DFT results

La6 P5 (space group C2/m)
functional: r2SCAN meta-GGA
net magnetic moment per formula unit: 1.06 μB

Bi1 Ga1 O5 Zr1 (space group Pbam)
functional: r2SCAN+rVV10
net magnetic moment per formula unit: 0.00 μB

Ga1 La1 O3 (space group Pcca)
functional: r2SCAN+rVV10
net magnetic moment per formula unit: 0.00 μB

Li2Si2O5 (space group C2/c)
functional: r2SCAN meta-GGA
net magnetic moment per formula unit: 0.00 μB